First-principles data

We ran r2SCAN + SOC on SrCaP2 [P-62m] (remark: The undoped crystal's own electrons and holes change the coefficient by 10 μV/K or more up to 10¹⁹ per cm³ at 900 K, and the second set's often at heavier doping and lower temperature too. Those values hang on the gap, and on giving electrons and holes the same relaxation time. r2SCAN usually makes a gap too narrow. HSE06 gives these bands a gap of 1.11 eV) and found that its Seebeck tensor component S<sub>aa</sub> at 600 K without doping is 528 μV/K, its Seebeck tensor component S<sub>aa</sub> at 900 K without doping is 399 μV/K, its S<sub>c</sub> (undoped, 600 K) is -427 μV/K and its S<sub>c</sub> (undoped, 900 K) is -331 μV/K. When monoclinic Cu<sub>2</sub>HgGeTe<sub>2</sub>Se<sub>2</sub> [No. 5] is calculated with r2SCAN + SOC (remark: The undoped crystal's own electrons and holes change the coefficient by 10 μV/K or more up to 10¹⁹ per cm³ at 300 K, up to 10²⁰ at 600 K and up to 10²⁰ at 900 K, and the second set's often at heavier doping and lower temperature too. Those values, of which some even have their sign reversed, hang on the overlap, and on giving electrons and holes the same relaxation time. r2SCAN can close a real gap. HSE06 gives these bands a gap of 0.34 eV), the S<sub>undoped</sub>(300 K) is -59 μV/K, the S<sub>undoped</sub>(600 K) is -67 μV/K and the S<sub>undoped</sub>(900 K) is -62 μV/K. We ran HSE06 + SOC on MgGeSb2 [I-42d] and found that its Seebeck tensor component S<sub>aa</sub> at 600 K without doping is -204 μV/K, its Seebeck tensor component S<sub>aa</sub> at 900 K without doping is -116 μV/K, its S<sub>c</sub> (undoped, 600 K) is 21 μV/K and its S<sub>c</sub> (undoped, 900 K) is -14 μV/K. We ran r2SCAN + SOC on YCuSnS3 [No. 11] and found that its undoped Seebeck coefficient along the best-conducting direction at 900 K is -376 μV/K, its S (undoped, second-best conducting axis, 900 K) is -250 μV/K and its S (undoped, third-best conducting axis, 900 K) is -449 μV/K. When Ag2MgSnS4 [P-42m] is calculated with HSE06 + SOC, the S<sub>undoped</sub>(900 K) is -641 μV/K. We ran r2SCAN + SOC on trigonal HgAs<sub>2</sub> [No. 164] (remark: The undoped crystal's own electrons and holes change the coefficient by 10 μV/K or more up to 10¹⁸ per cm³ at 300 K, up to 10¹⁹ at 600 K and up to 10²⁰ at 900 K, and the second set's often at heavier doping and lower temperature too. Those values, of which some even have their sign reversed, hang on the gap, and on giving electrons and holes the same relaxation time. r2SCAN usually makes a gap too narrow. HSE06 gives these bands a gap of 0.26 eV) and found that its Seebeck tensor component S<sub>aa</sub> at room temperature without doping is -427 μV/K, its Seebeck tensor component S<sub>aa</sub> at 600 K without doping is -309 μV/K, its Seebeck tensor component S<sub>aa</sub> at 900 K without doping is -272 μV/K, its S<sub>c</sub> (undoped, 300 K) is 286 μV/K, its S<sub>c</sub> (undoped, 600 K) is 168 μV/K and its S<sub>c</sub> (undoped, 900 K) is 116 μV/K. We ran r2SCAN + SOC on orthorhombic BaIrIn<sub>4</sub> [No. 51] (remark: The undoped crystal's own electrons and holes change the coefficient by 10 μV/K or more up to 10²⁰ per cm³ at 300 K, up to 10²¹ at 600 K and up to 10²¹ at 900 K, and the second set's often at heavier doping and lower temperature too. Those values hang on the overlap, and on giving electrons and holes the same relaxation time. HSE06 gives these bands no gap) and found that its Seebeck tensor component S<sub>aa</sub> at room temperature without doping is 16 μV/K, its Seebeck tensor component S<sub>aa</sub> at 600 K without doping is 28 μV/K, its Seebeck tensor component S<sub>aa</sub> at 900 K without doping is 31 μV/K, its thermopower S (undoped, b direction, 300 K) is 3 μV/K, its thermopower S (undoped, b direction, 600 K) is 6 μV/K and its thermopower S (undoped, b direction, 900 K) is 9 μV/K. We ran HSE06 + SOC on CoSc7Cl12 [R-3] (remark: The electrons are so heavy that they may hop rather than move in bands, which the calculation assumes) and found that its Seebeck tensor component S<sub>aa</sub> at 600 K without doping is 523 μV/K, its Seebeck tensor component S<sub>aa</sub> at 900 K without doping is 379 μV/K, its S<sub>c</sub> (undoped, 600 K) is 276 μV/K and its S<sub>c</sub> (undoped, 900 K) is 188 μV/K. When monoclinic Y<sub>4</sub>C<sub>7</sub> [No. 14] is calculated with r2SCAN + SOC (remark: The undoped crystal's own electrons and holes change the coefficient by 10 μV/K or more up to 10¹⁹ per cm³ at 900 K, and the second set's often at heavier doping and lower temperature too. Those values hang on the gap, and on giving electrons and holes the same relaxation time. r2SCAN usually makes a gap too narrow. HSE06 gives these bands a gap of 1.19 eV), the S<sub>undoped</sub>(900 K) is -56 μV/K. When CaZnAsF [P4/nmm] is calculated with r2SCAN + SOC, the S<sub>undoped</sub>(900 K) is -174 μV/K. When rhombohedral CdZnSe<sub>2</sub> [No. 160] is calculated with r2SCAN + SOC, the S<sub>undoped</sub>(600 K) is -701 μV/K and the S<sub>undoped</sub>(900 K) is -471 μV/K. When tetragonal In<sub>2</sub>Te<sub>5</sub> (diindium pentatelluride) [No. 87] is calculated with HSE06 + SOC, the Seebeck tensor component S<sub>aa</sub> at 900 K without doping is 133 μV/K and the S<sub>c</sub> (undoped, 900 K) is -835 μV/K. We ran HSE06 + SOC on monoclinic Cu<sub>2</sub>CdSnTe<sub>3</sub>S [No. 8] and found that its undoped Seebeck coefficient along the best-conducting direction at room temperature is -274 μV/K, its undoped Seebeck coefficient along the best-conducting direction at 600 K is -207 μV/K, its undoped Seebeck coefficient along the best-conducting direction at 900 K is -146 μV/K, its S (undoped, second-best conducting axis, 300 K) is -464 μV/K, its S (undoped, second-best conducting axis, 600 K) is -224 μV/K and its S (undoped, second-best conducting axis, 900 K) is -141 μV/K. When tetragonal MgIn<sub>2</sub>SnAs<sub>4</sub> [No. 121] is calculated with HSE06 + SOC, the Seebeck tensor component S<sub>aa</sub> at 600 K without doping is -540 μV/K, the Seebeck tensor component S<sub>aa</sub> at 900 K without doping is -347 μV/K, the S<sub>c</sub> (undoped, 600 K) is -522 μV/K and the S<sub>c</sub> (undoped, 900 K) is -332 μV/K. We ran HSE06 + SOC on CuAu-type copper indium sulfide and found that its S<sub>undoped</sub>(600 K) is -634 μV/K and its S<sub>undoped</sub>(900 K) is -393 μV/K. When orthorhombic Hg<sub>2</sub>CdS<sub>3</sub> [No. 36] is calculated with HSE06 + SOC, the S<sub>undoped</sub>(600 K) is -671 μV/K and the S<sub>undoped</sub>(900 K) is -433 μV/K. We ran r2SCAN + SOC on orthorhombic Ag<sub>2</sub>GeSe<sub>2</sub>S [No. 36] (remark: The undoped crystal's own electrons and holes change the coefficient by 10 μV/K or more up to 10¹⁸ per cm³ at 600 K and up to 10¹⁹ at 900 K, and the second set's often at heavier doping and lower temperature too. Those values, of which some even have their sign reversed, hang on the gap, and on giving electrons and holes the same relaxation time. r2SCAN usually makes a gap too narrow. HSE06 gives these bands a gap of 1.05 eV) and found that its S<sub>c</sub> (undoped, 300 K) is -739 μV/K, its S<sub>c</sub> (undoped, 600 K) is -388 μV/K and its S<sub>c</sub> (undoped, 900 K) is -267 μV/K. We ran HSE06 + SOC on Ba3Sb2O [Pbam] and found that its S<sub>undoped</sub>(600 K) is -199 μV/K and its S<sub>undoped</sub>(900 K) is -132 μV/K. When monoclinic LiP (lithium monophosphide) [No. 14] is calculated with r2SCAN + SOC (remark: The undoped crystal's own electrons and holes change the coefficient by 10 μV/K or more up to 10¹⁸ per cm³ at 900 K, and the second set's often at heavier doping and lower temperature too. Those values hang on the gap, and on giving electrons and holes the same relaxation time. r2SCAN usually makes a gap too narrow. HSE06 gives these bands a gap of 1.49 eV), the S<sub>undoped</sub>(600 K) is 48 μV/K. When trigonal BaSrAg<sub>2</sub>P<sub>2</sub> [No. 164] is calculated with HSE06 + SOC, the Seebeck tensor component S<sub>aa</sub> at 600 K without doping is 319 μV/K, the Seebeck tensor component S<sub>aa</sub> at 900 K without doping is 217 μV/K, the S<sub>c</sub> (undoped, 600 K) is 547 μV/K and the S<sub>c</sub> (undoped, 900 K) is 347 μV/K. When orthorhombic NaLi<sub>3</sub>Si<sub>6</sub> [No. 62] is calculated with r2SCAN + SOC (remark: The undoped crystal's own electrons and holes change the coefficient by 10 μV/K or more up to 10¹⁸ per cm³ at 300 K, up to 10¹⁹ at 600 K and up to 10²⁰ at 900 K, and the second set's often at heavier doping and lower temperature too. Those values hang on the gap, and on giving electrons and holes the same relaxation time. r2SCAN usually makes a gap too narrow. HSE06 gives these bands a gap of 0.47 eV), the Seebeck tensor component S<sub>aa</sub> at room temperature without doping is 374 μV/K, the Seebeck tensor component S<sub>aa</sub> at 600 K without doping is 196 μV/K, the Seebeck tensor component S<sub>aa</sub> at 900 K without doping is 141 μV/K, the thermopower S (undoped, b direction, 300 K) is -340 μV/K, the thermopower S (undoped, b direction, 600 K) is -223 μV/K and the thermopower S (undoped, b direction, 900 K) is -190 μV/K. When triclinic BaAg<sub>2</sub>TiSe<sub>3</sub>S [No. 1] is calculated with r2SCAN + SOC (remark: The undoped crystal's own electrons and holes change the coefficient by 10 μV/K or more up to 10¹⁸ per cm³ at 900 K, and the second set's often at heavier doping and lower temperature too. Those values hang on the gap, and on giving electrons and holes the same relaxation time. r2SCAN usually makes a gap too narrow. HSE06 gives these bands a gap of 1.33 eV), the undoped Seebeck coefficient along the best-conducting direction at 600 K is 354 μV/K, the undoped Seebeck coefficient along the best-conducting direction at 900 K is 293 μV/K, the S (undoped, second-best conducting axis, 600 K) is 457 μV/K, the S (undoped, second-best conducting axis, 900 K) is 333 μV/K, the S (undoped, third-best conducting axis, 600 K) is 328 μV/K and the S (undoped, third-best conducting axis, 900 K) is 243 μV/K. We ran HSE06 + SOC on ZrGeSe3S [No. 36] and found that its S<sub>undoped</sub>(600 K) is 110 μV/K and its S<sub>undoped</sub>(900 K) is 64 μV/K. We ran r2SCAN + SOC on Pb3O4 [P42/mbc] and found that its Seebeck tensor component S<sub>aa</sub> at 900 K without doping is -608 μV/K and its S<sub>c</sub> (undoped, 900 K) is -511 μV/K. When Li3YBi2 [P-3m1] is calculated with HSE06 + SOC, the S<sub>undoped</sub>(300 K) is -18 μV/K, the S<sub>undoped</sub>(600 K) is -24 μV/K and the S<sub>undoped</sub>(900 K) is -24 μV/K. When trigonal Mg<sub>2</sub>Al<sub>2</sub>Se<sub>5</sub> [No. 164] is calculated with r2SCAN + SOC, the S<sub>undoped</sub>(900 K) is -775 μV/K. We ran HSE06 + SOC on triclinic RuMo<sub>2</sub>Se<sub>4</sub> [No. 2] and found that its S<sub>undoped</sub>(600 K) is 133 μV/K and its S<sub>undoped</sub>(900 K) is 119 μV/K. We ran r2SCAN + SOC on rhombohedral Ba<sub>3</sub>V<sub>2</sub>S<sub>8</sub> [No. 166] and found that its Seebeck tensor component S<sub>aa</sub> at 900 K without doping is 634 μV/K and its S<sub>c</sub> (undoped, 900 K) is 291 μV/K. We ran r2SCAN + SOC on tetragonal LiCuO [No. 139] (remark: The undoped crystal's own electrons and holes change the coefficient by 10 μV/K or more up to 10¹⁸ per cm³ at 900 K, and the second set's often at heavier doping and lower temperature too. Those values hang on the gap, and on giving electrons and holes the same relaxation time. r2SCAN usually makes a gap too narrow. HSE06 gives these bands a gap of 2.29 eV) and found that its Seebeck tensor component S<sub>aa</sub> at 900 K without doping is -784 μV/K and its S<sub>c</sub> (undoped, 900 K) is -646 μV/K. When rhombohedral GaSiTe [No. 166] is calculated with HSE06 + SOC, the Seebeck tensor component S<sub>aa</sub> at 600 K without doping is -542 μV/K, the Seebeck tensor component S<sub>aa</sub> at 900 K without doping is -418 μV/K, the S<sub>c</sub> (undoped, 600 K) is 447 μV/K and the S<sub>c</sub> (undoped, 900 K) is 377 μV/K. We ran HSE06 + SOC on SnTeSe4 [C2/m] and found that its undoped Seebeck coefficient along the best-conducting direction at room temperature is 217 μV/K, its undoped Seebeck coefficient along the best-conducting direction at 600 K is 72 μV/K, its undoped Seebeck coefficient along the best-conducting direction at 900 K is 17 μV/K, its S (undoped, second-best conducting axis, 300 K) is -478 μV/K, its S (undoped, second-best conducting axis, 600 K) is -318 μV/K and its S (undoped, second-best conducting axis, 900 K) is -242 μV/K.